Calculated properties

Q: What does r2SCAN meta-GGA give for Na$_{5}$CuAs$_{2}$ in P6$_{3}$/mmc?
A: The average volume of sodium atoms by Bader partitioning is 11.2 Å³, the average volume of copper atoms by Bader partitioning is 28.6 Å³ and the average volume of arsenic atoms by Bader partitioning is 52.9 Å³.

Task: estimate the r²SCAN + spin-orbit coupling result for electrons in gold(III) phosphate in C2/c (remark: The electrons are so heavy that they may hop rather than move in bands, which the calculation assumes).
Answer: Seebeck coefficient (1e+18 cm⁻³ doping, 300 K) -721 uV/K, Seebeck coefficient (1e+19 cm⁻³ doping, 300 K) -523 uV/K, Seebeck coefficient (1e+20 cm⁻³ doping, 300 K) -326 uV/K and Seebeck coefficient (1e+21 cm⁻³ doping, 300 K) -143 uV/K